Ni3In2Ge (space group P6/mmm), -1.6% biaxial strain in the (11-20) plane by PET-MAD-S 1.6 (machine-learned potential) (remark: without LO-TO splitting) → highest phonon wavenumber at q = 0 (without LO–TO splitting) 302 1/cm